Crystal, Symmetry, System, Functional, Remark, Energy of formation [eV per atom]
Zr2NBr2, P-3m1, -, r2SCAN+rVV10, -, -1.7
Mg2Ru2Sn, I4/mmm, -, DFT (r2SCAN), -, -0.1
UTeO6, P21/c, -, HSE06+D3, -, -2.0
3R delafossite YCuO2, -, -, r2SCAN+rVV10, -, -2.6
zinc germanate, I-42m, -, DFT (r2SCAN), -, -1.7
LiRh3NbO8, R-3m, -, DFT (r2SCAN), -, -1.5
LiAlSi2S6, C222, -, r2SCANh, -, -1.0
HfZrSi2, P4/mmm, -, PET-MAD-S 1.6 (machine-learned potential), -, -0.7
HfAg2In, Fm-3m, -, DFT (LDA), -, -0.1
Ra2BaWO6, R-3, -, DFT (r2SCAN), -, -2.9
Ba2SnCl6, P-62m, -, r2SCAN+rVV10, -, -2.4
K3TmV2O8, P-3m1, -, DFT (r2SCAN), -, -2.8
RbGeBr3, R-3c, -, r2SCAN+rVV10, -, -1.2
CsCuMoS4, I-4, -, r2SCAN+rVV10, -, -0.9
GaNHF, P3m1, -, r2SCAN+rVV10, -, -1.4
ZrCuGa, P63mc, -, DFT-PBE, -, -0.5
K2PdO2, Immm, -, DFT (r2SCAN), -, -1.2
copper(II) pyrophosphate, C2/m, -, DFT (r2SCAN), -, -1.8
PbAl2O4, P63, -, DFT-PBE, -, -2.4
r-boron nitride, R3m, "free-standing 2D crystal, 1L", PET-OMAD-S (machine-learned potential), doubtful: it includes the strain energy of another functional's geometry, -1.4
CsGeSe3, C2/c, -, r2SCAN+rVV10, -, -0.7
Na11Te4F3, I4mm, -, DFT (r2SCAN), -, -1.7
LiLuMgN2, P3m1, -, DFT (r2SCAN), -, -1.3
PtSbTe, P213, -, DFT (r2SCAN), -, -0.4